DFT results

Formula  Symmetry  Case  Functional  Remark  Result
BaSr2Al2Sn2  No. 71  -  r2SCAN  -  Ba 5d partial density of states at the Fermi level per eV per Ba atom 0.58; Sr 4d partial density of states at the Fermi level per eV per Sr atom 0.28; Al 3p partial density of states at the Fermi level per eV per Al atom 0.23; Sn 5s partial density of states at the Fermi level per eV per Sn atom 0.002; Sn 5p partial density of states at the Fermi level per eV per Sn atom 0.15
tetragonal double perovskite Sr2GaSbO6  -  -  r2SCAN  -  electron Fröhlich coupling constant 1.57; electron polaron stabilization energy 103 meV; electron polaron mass 0.40 m_e; mean LO phonon frequency ωLO 64 meV
RaVSe3  No. 36  -  r²SCAN+rVV10  -  magnetic moment 0.20 Bohr magnetons per atom
CuCrTe2  No. 166  at 4 GPa  PBEsol  -  magnetic moment 0.67 Bohr magnetons per atom
Sr2Ca2Sb2O  No. 139  -  r²SCAN+rVV10  -  electron effective mass for density of states calculations 0.29 m_e; effective DOS Nc (T = 300 K) 4e+18 cm⁻³; energy of the next conduction band above the lowest one 0.88 eV; hole mass 0.39 m_e; hole density-of-states effective mass 1.0 m_e; valence band effective density of states Nv at room temperature 2.5e+19 cm⁻³
Sr2Pt3O8  No. 12  -  r2SCAN  -  elastic modulus c11 160 GPa; elastic modulus c12 79.9 GPa; elastic modulus c13 93.3 GPa; elastic modulus c22 219 GPa; elastic modulus c23 108 GPa; elastic modulus c33 206 GPa
Mn4Sn  No. 87  double counting: fixed, bands: pbesol, kelvin: 600  PBEsol+DMFT at 600 K with a fixed double counting, paramagnetic  -  paramagnetic DMFT band gap 0.0 eV; largest PM-state long-lived site magnetic moment along one axis calculated with DMFT 3.46 Bohr magnetons; largest single-axis instantaneous local moment from dynamical mean-field theory 3.63 Bohr magnetons
chromium(III) nitride  No. 187  -  TPSS  doubtful: it includes the strain energy of another functional's geometry  ΔE (vs. P63/mmc phase) 21.00 meV per atom
C14H9F3N3  No. 2  -  r²SCAN+rVV10 shifted to the HSE06 gap  -  calculated absorption onset energy minus bandgap 0.03 eV; direct absorption onset at α = 10 μm⁻¹ 3.29 eV; 589 nm absorption coefficient due to k-conserving transitions 0.00 per μm; η_max of an ideal 0.5 μm thick solar cell (direct transitions only) 4.5 %
Ag4Au3Zn4  Imm2  -  r2SCAN  -  R at λ = 450 nm 72 %; R at λ = 550 nm 78 %; R at λ = 633 nm 80 %; R at λ = 650 nm 81 %
Hf3ZrO8  No. 1  mobile electrons  r²SCAN + SOC  -  maximum S²σ/τ at room temperature 12 ×10¹⁰ W/(m K² s); maximum S²σ/τ at 600 K 28 ×10¹⁰ W/(m K² s); maximum S²σ/τ at 900 K 37 ×10¹⁰ W/(m K² s)
La3AgO  No. 62  -  r²SCAN+rVV10  -  product of resistivity and electron mean free path along the least favourable axis 37.0 ×10⁻¹⁶ Ω m²
ScCoIn  No. 63  -  r2SCAN  -  average QTAIM charge of Sc 1.41 e; average QTAIM charge of Co -0.80 e; average QTAIM charge of In -0.61 e
Au3Sn2  No. 164  119Sn Mössbauer spectrum  r2SCAN  -  chemical isomer shift of tin relative to SnO2 or CaSnO3 2.45 mm/s; QS(Sn) -0.79 mm/s; electric field gradient (EFG) Vzz at tin nuclei 9.47 ×10²¹ V/m²; EFG asymmetry (Sn) 0.00
BaCaMoF7  No. 14  -  HSE06  -  max abs(m) in Mo atomic spheres 1.73 Bohr magnetons
Sc4NiPt3Se14  No. 166  -  r2SCAN  -  calculated energy band gap 0.00 eV